First-principles data

With r²SCAN, we obtain for Li4Pr3Ge4 (Immm) a Drude plasma frequency in the a direction of 3.3 eV, a b-axis plasma energy of 2.2 eV and a plasma frequency ω_p along c of 2.5 eV.
Calculations on Fe5Pt (Cmmm) with GGA-PBEsol yield a majority-spin plasma energy of 4.6 eV, a Fermi-level DOS of majority-spin electrons of 0.19 per eV per atom, a λ_ep for majority-spin carriers of 0.089, a spin-resolved λ_tr for the majority channel of 0.085, a spin-resolved plasma frequency (minority channel) of 3.3 eV and a density of states at the Fermi energy in the minority spin channel of 0.46 per eV per atom.
With r²SCAN, we obtain for Au4Al3 (I4/mmm) a Drude plasma frequency of 4.8 eV, a root mean square electron velocity on the Fermi surface of 1.05 ×10⁶ m/s, a ħω_ln of 7.1 meV, a root-mean-square phonon energy ħω_2 weighted by electron–phonon coupling of 14 meV, an electron-phonon coupling constant λ times mean square phonon energy of 66 meV² and an energy below which phonons contribute 50% of the EPC constant λ of 5.4 meV.
Calculations on Sc2Ni2In (P4/mbm) with r²SCAN yield a Drude plasma frequency in the a direction of 2.6 eV and a plasma frequency ω_p along c of 4.7 eV.
Calculations on Sc2FeRh5B2 (P4/mbm) with GGA-PBEsol yield a majority-spin plasma energy of 2.5 eV, a Fermi-level DOS of majority-spin electrons of 0.21 per eV per atom, a λ_ep for majority-spin carriers of 0.31, a spin-resolved λ_tr for the majority channel of 0.32, a spin-resolved plasma frequency (minority channel) of 1.9 eV and a density of states at the Fermi energy in the minority spin channel of 0.25 per eV per atom.
Calculations on TaMoC (P4/nmm) with r²SCAN yield a Drude plasma frequency of 6.0 eV, a root mean square electron velocity on the Fermi surface of 0.54 ×10⁶ m/s, a sum of the spin-up and spin-down DOS at the Fermi energy of 0.61 per eV per atom, a λ of 1.17, a λ_tr of 1.26 and a λ_tr-weighted median phonon energy of 16 meV.
Calculations on Y2AsS (R-3m, rhombohedral) with r²SCAN yield a Drude plasma frequency of 5.0 eV, a root mean square electron velocity on the Fermi surface of 0.85 ×10⁶ m/s, a ħω_ln of 19 meV, a root-mean-square phonon energy ħω_2 weighted by electron–phonon coupling of 21 meV, an electron-phonon coupling constant λ times mean square phonon energy of 140 meV² and an energy below which phonons contribute 50% of the EPC constant λ of 18 meV.
With PBEsol with spin–orbit coupling, we obtain for dyscrasite (Ag3Sb) (Pmm2, orthorhombic) a Drude plasma frequency of 6.3 eV, a root mean square electron velocity on the Fermi surface of 1.01 ×10⁶ m/s, a ħω_ln of 6.0 meV, a root-mean-square phonon energy ħω_2 weighted by electron–phonon coupling of 8.6 meV, an electron-phonon coupling constant λ times mean square phonon energy of 46 meV² and an energy below which phonons contribute 50% of the EPC constant λ of 6.2 meV.
Calculations on HfGeTe (P4/nmm, tetragonal) with r²SCAN yield a Drude plasma frequency in the a direction of 4.4 eV and a plasma frequency ω_p along c of 1.0 eV.
With r²SCAN, we obtain for MoAlB MAB phase (Cmcm) a Drude plasma frequency of 3.1 eV, a root mean square electron velocity on the Fermi surface of 0.44 ×10⁶ m/s, a sum of the spin-up and spin-down DOS at the Fermi energy of 0.23 per eV per atom, a λ of 0.22, a λ_tr of 0.23 and a λ_tr-weighted median phonon energy of 30 meV.
With GGA-PBEsol, we obtain for Ti4CN3 (P2/c, monoclinic) a Drude plasma frequency of 5.5 eV, a root mean square electron velocity on the Fermi surface of 0.55 ×10⁶ m/s, a sum of the spin-up and spin-down DOS at the Fermi energy of 0.37 per eV per atom, a λ of 0.50, a λ_tr of 0.61 and a λ_tr-weighted median phonon energy of 38 meV.
With PBEsol with spin–orbit coupling, we obtain for PdPt2Zn3 (P4/mmm, tetragonal) a Drude plasma frequency of 6.9 eV, a root mean square electron velocity on the Fermi surface of 1.07 ×10⁶ m/s, a ħω_ln of 12 meV, a root-mean-square phonon energy ħω_2 weighted by electron–phonon coupling of 15 meV, an electron-phonon coupling constant λ times mean square phonon energy of 36 meV² and an energy below which phonons contribute 50% of the EPC constant λ of 12 meV.
With r²SCAN, we obtain for Y3RhZn2 (Cmmm, orthorhombic) a Drude plasma frequency in the a direction of 3.5 eV, a b-axis plasma energy of 3.5 eV and a plasma frequency ω_p along c of 3.2 eV.
With PBEsol with spin–orbit coupling, we obtain for YPtSn (P-62m, hexagonal) a Drude plasma frequency in the a direction of 2.1 eV and a plasma frequency ω_p along c of 3.8 eV.
Calculations on AgAuZn2 (Fm-3m) with r²SCAN yield a Drude plasma frequency of 9.3 eV, a root mean square electron velocity on the Fermi surface of 1.49 ×10⁶ m/s, a sum of the spin-up and spin-down DOS at the Fermi energy of 0.23 per eV per atom, a λ of 0.45, a λ_tr of 0.49 and a λ_tr-weighted median phonon energy of 7.1 meV.
With r²SCAN, we obtain for SmPd2Ge2 (I4/mmm, tetragonal) a Drude plasma frequency in the a direction of 4.7 eV and a plasma frequency ω_p along c of 6.8 eV.